Simulation summary

| Compound | Space group | Method | e-ph coupling parameter λ from the r²SCAN meta-GGA |
|---|---|---|---|
| Th3ScPb3Bi intermetallic | #160 | linear response in r2SCAN | 0.10 |
| Tc2AlSi2 (technetium aluminum silicide) | #139 | linear response in r2SCAN | 0.69 |